DFT results

[r2SCAN] Ag2AuV3S6 (P-62m): ρ × λ (worst axis) = 768 ×10⁻¹⁶ Ω m²
[HSE06] α-BeO, Ga dopant on a Be site (Ga_Be): (1+/1-) level relative to the valence band maximum = 7.03 eV, (1+/1-) level's depth below the conduction band minimum = 2.54 eV, (1-/3-) level relative to the valence band maximum = 8.74 eV, (1-/3-) level's depth below the conduction band minimum = 0.83 eV
[r2SCAN+rVV10] C9H11IO3 (P-1): electron effective mass along a direction 12° from [11−1] = 2.5 m₀, electron effective mass along a direction 2° from [1−10] = 4.9 m₀, electron effective mass along a direction 10° from [111] = 15 m₀
[r2SCAN+rVV10] C7H8N2OS (P21/c): electron effective mass = 8.90 m₀
[r2SCAN] Pt3Si (I4/mcm): ρ = 17.29 g/cc, signed distance to the hull of all other phases (positive above) = 109 meV/atom, cohesive energy per atom = 5.92 eV per atom, electronic DOS g(E_F) = 0.19 per eV per atom; vs experimental value: Pt3Si (α, low-temperature, GePt3 type, C2/m): density 17.56 g/cm³
[SevenNet-0 (machine-learned potential)] RuCo6Ni (P4/mmm): ΔH_f = 0.07 eV per atom
[r2SCAN] Mn2NiSn3 (Cmmm): shortest Ni–Sn bond length = 2.71 Å, shortest Mn–Ni bond length = 2.72 Å, shortest Mn–Sn bond length = 2.72 Å
[HSE06] monoclinic ZrO2 (P21/c), F–H complex (F_O–H_i) (remark: at or just beyond a band edge in HSE06): (0/2-) level relative to the valence band maximum = 5.29 eV, (0/2-) level's depth below the conduction band minimum = -0.08 eV
[r2SCAN] Sm3Os2O10 (P-1) (remark: 4f levels left out): computed E_g^SOC = 0.00 eV
[r2SCAN] Y3Pt2Sn3 (P-62m): Y 4d partial density of states at the Fermi level per eV per Y atom = 0.44, Pt 5d partial density of states at the Fermi level per eV per Pt atom = 0.14, Sn 5s partial density of states at the Fermi level per eV per Sn atom = 0.053, Sn 5p partial density of states at the Fermi level per eV per Sn atom = 0.34
[PBEsol] CdZn4O5 (I4/mmm), -2% biaxial strain in the (001) plane: cell volume per atom = 10.4 Å³ per atom
[r2SCAN+rVV10] R-3m PtCoO2(11-20) on Pnma Ca2Ge(100): shortest film–substrate distance = 2.16 Å, interface dipole potential = 2.42 eV
[r2SCAN] Sc2TaGe2 (P4/mbm): NN Ge–Ge separation = 2.62 Å, shortest Sc–Ge bond length = 2.71 Å, shortest Ta–Ge bond length = 2.72 Å
[HSE06] BaInF5 (P212121): computed electronic band gap = 6.53 eV
[PET-OMat-S (machine-learned potential)] Ni6Zn2N (Fm-3m): v_L (polycrystal) = 5.661 km s⁻¹, polycrystalline transverse sound velocity = 2.917 km s⁻¹, elastic Debye temperature θ_D = 439.9 K
[r2SCAN] Hf4VSn3 (I4/mcm): largest sphere-integrated spin magnetic moment = 1.92 μB
[PBEsol] HfTa2Al2, (100) film, about 11 Å thick (on the ordered crystal's own axes): computed electronic band gap = 0.00 eV
[HSE06] LaRhSe3 (Pnma): κ_lat (a axis, 300 K, HSE06 BTE) = 2.83 W m⁻¹ K⁻¹, κ_L along b at 300 K (BTE, HSE06) = 7.60 W m⁻¹ K⁻¹, c-axis lattice thermal conductivity at 300 K from the Boltzmann transport equation with HSE06 = 2.14 W m⁻¹ K⁻¹, phonon MFP at 50% of cumulative κ_L at 300 K from the HSE06 Boltzmann transport equation = 23.9 nm, average lattice thermal conductivity without isotope scattering at 300 K from the Boltzmann transport equation using HSE06 = 4.28 W m⁻¹ K⁻¹, four-phonon scattering fraction for heat-carrying phonons at 300 K (BTE, HSE06) = 7.1 %
[r2SCAN+rVV10] Sb2TeSe2 (R3m): minimum site-exchange energy of two unlike atoms = 0.97 eV
[r2SCAN] BaPtS3 (P63/mmc) (remark: elastically unstable): ρ = 5.97 g/cc
[r2SCAN] CeCuSe2 (P21/c): shortest Cu–Se bond length = 2.45 Å, shortest Ce–Se bond length = 2.95 Å
[r2SCAN] HfZrTi2P2 (I4mm): unscreened free-electron (Drude) plasma energy = 3.71 eV, minimum unscreened ħω_p over polarizations = 2.12 eV, position of the lowest plasmon resonance = 19.53 eV, −ε_1/ε_2 at 633 nm = 0.04, solar absorptance of an opaque sample = 43 %, daylight transmittance of a 10 nm film = 24 %
[r2SCAN] LaSc2Ga4 (Immm): lattice parameter a = 4.087 Å, lattice parameter b = 4.227 Å, c lattice constant = 17.63 Å, ρ = 5.536 g/cc, average distance from each atom to its closest neighbor = 2.692 Å, closest atom–atom distance = 2.502 Å
[r2SCAN+rVV10 with HSE06 band edges] BiTeI (P21/m), Te vacancy (V_Te), in equilibrium with the phases into which the crystal would decompose (remark: further charges may be stable): E_form (E_F at midgap) = 1.16 eV